Calculated properties

When Rh2Cu3 in #139 is calculated with r²SCAN, the lowest optical phonon at the zone centre (negative if imaginary) is 95.89 cm⁻¹.